Simulation summary

Al4CuMo (P4/mmm, #123); DFT (PBEsol); cell volume V (Z = 1): 101.3 Å³
beta-Mg2Si; PET-OMat-S (machine-learned potential); cell volume V: 258.0 Å³; number of atoms in the cell: 12; volume per atom: 21.50 Å³
MnSn2 (I4/mcm, #140); MACE-MPA-0 (machine-learned potential); cell volume V (Z = 4): 242.6 Å³
AlAuSr2 (Amm2, #38); r2SCAN+SOC; conventional cell volume: 252.2 Å³; number of atoms in the cell: 8